When rhombohedral B2BaNaO6Y [R-3] is calculated with hybrid DFT (HSE06), the calculated smallest direct gap is 5.63 eV and the calculated band gap with SOC is 5.63 eV.
We ran r2SCAN with HSE06 band edges on a Nb3Rh/ZrO2 gate stack (remark: a learned potential made the glass; doubtful) and found that its Schottky barrier Φp is 3.92 eV.